Computed values

1. V4GeC2Sb in P-6m2: DFT (r2SCAN) electrons per atom (filled shells, V 3d) 3.9, band centre from the Fermi level (filled shells, V 3d) -2.64 eV, electrons per atom (filled shells, Ge 4s) 1.5, band centre from the Fermi level (filled shells, Ge 4s) -8.99 eV, electrons per atom (filled shells, Ge 4p) 2.9, band centre from the Fermi level (filled shells, Ge 4p) -3.49 eV
2. C16H8F8I4S2 in P-1: r²SCAN+rVV10 mean electron mass 0.92 m_e
3. Sr2Ag5In5 in Pmmm: DFT (r2SCAN) energy of formation -0.30 eV/atom
4. CaVCrB6 in Imm2, (001) in-plane biaxial strain of +1.6%, no out-of-plane cell relaxation: DFT-PBEsol density of states within about 0.2 eV of the Fermi level 0.399 states/eV per atom, energy relative to the unstrained cell 7.241 meV/atom, mean in-plane stress, positive in tension 7.512 GPa
5. SrAg8Ga4 in I4/mmm: DFT (r2SCAN) density 8.61 g/cm³, energy above competing phases 49 meV/atom, cohesive energy 2.91 eV/atom, states at Fermi level 0.26 per eV per atom
6. (010) LiHf2N3 surface in Immm: DFT (r2SCAN) surface energy 1.36 J/m2
7. Cu2TiO5 in Imma: DFT (r2SCAN) density 4.39 g/cm³, energy above competing phases 181 meV/atom, cohesive energy 4.79 eV/atom
8. Cu4AuSb in F-43m: DFT (r2SCAN) interband ε2 (0.5 eV) 98, interband ε2 (0.75 eV) 78, interband ε2 (1 eV) 65, interband ε2 (1.25 eV) 63, interband ε2 (1.5 eV) 28, interband ε2 (2 eV) 16